DFT results

formula	space group	case	functional	remark	result
Al3Pd2RhZr3	P-62m	-	r²SCAN	-	bulk modulus K 150 GPa
Ag2Ca2SrGe2	R-3m	-	r²SCAN	-	real part of the dielectric function at 633 nm 22; imaginary part of the relative permittivity at 633 nm 13
Rb2Se3	Cmc21	evaluated at temperature T = 300 K	r2SCAN+rVV10	-	phonon frequency at 50% of cumulative κ_lat (grain size 100 nm) 31 cm-1; phonon frequency at 90% of cumulative κ_lat (grain size 100 nm) 69 cm-1
AuSb2H4F16	P-1	-	r2SCAN+rVV10 shifted to the HSE06 gap	-	direct absorption onset at α = 1 μm⁻¹ 5.25 eV; calculated absorption onset relative to the band gap 2.06 eV; direct absorption onset at α = 10 μm⁻¹ 6.74 eV; α at 589 nm (direct transitions only) 0.00 per μm; ideal solar cell efficiency η (thickness L = 0.5 μm, direct absorption) 0.0 %
C18H8N4O2	C2/m	P = 1.5 GPa	SG4	doubtful	electron effective mass 1.44 m_e
BeGeN2	Pna21	Be vacancy, in equilibrium with the phases into which the crystal would decompose	r2SCAN with HSE06 band edges	further charges may be stable	defect formation energy E^f for a mid-gap Fermi level 4.09 eV
ZrMnSe4	C2/m	evaluated at temperature T = 300 K	r2SCAN+rVV10	-	phonon frequency at 50% of cumulative κ_lat (grain size 100 nm) 49 cm-1; phonon frequency at 90% of cumulative κ_lat (grain size 100 nm) 131 cm-1
Cr2HoKO8	P-3m1	-	HSE06	4f levels left out	calculated Eg (direct) 3.99 eV